DFT results

At the r²SCAN+rVV10 level, Ge substituting for C in rhombohedral graphite (C) [R-3m] (1 in 50) (remark: doubtful: the k-mesh, or the interpolation on it, may be too coarse) shows a change in volume per atom of 4.081 %.